Compound	Space group	System	Method	HSE06+SOC band gap of the bands used [eV]
stannite Cu2CdSiTe4	I-42m	temperature: 600, bands: hse06, carriers: electrons, doping: 19	r2SCAN's bands fitted to HSE06's (with spin-orbit coupling)	1.09